Simulation summary

[HSE06+D3(BJ)] C4H4TlI3N2 in P-1, -1.5% uniaxial strain along [010]: atomic volume = 19.9 A^3/atom
[PBEsol] NaIBr2 in P6_3/mmc: atomic volume = 37.1 A^3/atom